{"formula": "Zr5HgIn4", "sg": "P4/mmm", "xc": "r²SCAN", "Fermi-level density of states g(E_F) in the presence of SOC [per eV per atom]": 0.60}
{"formula": "hexagonal Pa2ZnAl3", "sg": "P6_3/mmc", "xc": "r²SCAN", "Fermi-level density of states g(E_F) in the presence of SOC [per eV per atom]": 0.94}
{"formula": "monoclinic Pd3Au8", "sg": "C2/m", "xc": "r²SCAN", "Fermi-level density of states g(E_F) in the presence of SOC [per eV per atom]": 0.28}
{"formula": "monoclinic Pd2Au2Zn3", "sg": "C2/m", "xc": "r²SCAN", "Fermi-level density of states g(E_F) in the presence of SOC [per eV per atom]": 0.24}
{"formula": "orthorhombic Sr2Sn2Bi", "sg": "Cmmm", "xc": "r2SCAN+rVV10", "Fermi-level density of states g(E_F) in the presence of SOC [per eV per atom]": 0.29}
{"formula": "YScAgAu", "sg": "F-43m", "xc": "r²SCAN", "Fermi-level density of states g(E_F) in the presence of SOC [per eV per atom]": 0.59}
{"formula": "Ge2AsTe4", "sg": "C2/m", "xc": "r2SCAN+rVV10", "Fermi-level density of states g(E_F) in the presence of SOC [per eV per atom]": 0.33}
{"formula": "monoclinic La4Ir2Ag5", "sg": "P2/m", "xc": "r²SCAN", "Fermi-level density of states g(E_F) in the presence of SOC [per eV per atom]": 0.45}
{"formula": "ZrFeCoSn", "sg": "F-43m", "xc": "r²SCAN", "Fermi-level density of states g(E_F) in the presence of SOC [per eV per atom]": 0.34}
{"formula": "monoclinic Sr2PtAs2", "sg": "C2/m", "xc": "r2SCAN+rVV10", "Fermi-level density of states g(E_F) in the presence of SOC [per eV per atom]": 0.33}
{"formula": "hexagonal PuAlSiH", "sg": "P-6m2", "xc": "r²SCAN", "Fermi-level density of states g(E_F) in the presence of SOC [per eV per atom]": 0.15}
{"formula": "Ta2CoAl3", "sg": "P63/mmc", "xc": "r²SCAN", "Fermi-level density of states g(E_F) in the presence of SOC [per eV per atom]": 0.45, "binding energy per atom relative to free atoms (SOC included) [eV atom⁻¹]": 5.51}
{"formula": "tetragonal In2SnBi", "sg": "P4/mmm", "xc": "r2SCAN+rVV10", "Fermi-level density of states g(E_F) in the presence of SOC [per eV per atom]": 0.47}
{"formula": "monoclinic Mo2SbSe2", "sg": "P2_1/m", "xc": "r²SCAN", "Fermi-level density of states g(E_F) in the presence of SOC [per eV per atom]": 0.42}
{"formula": "LaIr2Si2", "sg": "I4/mmm", "xc": "r²SCAN", "Fermi-level density of states g(E_F) in the presence of SOC [per eV per atom]": 0.31, "binding energy per atom relative to free atoms (SOC included) [eV atom⁻¹]": 6.30}
{"formula": "tetragonal CaScPt", "sg": "P4/nmm", "xc": "r²SCAN", "Fermi-level density of states g(E_F) in the presence of SOC [per eV per atom]": 1.00, "binding energy per atom relative to free atoms (SOC included) [eV atom⁻¹]": 4.67}
{"formula": "rhombohedral Hf3WFe8", "sg": "R3m", "xc": "r²SCAN", "Fermi-level density of states g(E_F) in the presence of SOC [per eV per atom]": 0.60, "binding energy per atom relative to free atoms (SOC included) [eV atom⁻¹]": 5.33}
{"formula": "Na3UTi2S6", "sg": "C2/m", "xc": "r²SCAN", "Fermi-level density of states g(E_F) in the presence of SOC [per eV per atom]": 0.35}
{"formula": "monoclinic HfTeSe", "sg": "P2_1/m", "xc": "r2SCAN+rVV10", "Fermi-level density of states g(E_F) in the presence of SOC [per eV per atom]": 0.04}
{"formula": "tetragonal Sc2HfPt9", "sg": "P4/mmm", "xc": "r²SCAN", "Fermi-level density of states g(E_F) in the presence of SOC [per eV per atom]": 0.60, "binding energy per atom relative to free atoms (SOC included) [eV atom⁻¹]": 6.14}
{"formula": "orthorhombic WRh2Pt", "sg": "Amm2", "xc": "r²SCAN", "Fermi-level density of states g(E_F) in the presence of SOC [per eV per atom]": 0.68, "binding energy per atom relative to free atoms (SOC included) [eV atom⁻¹]": 6.07}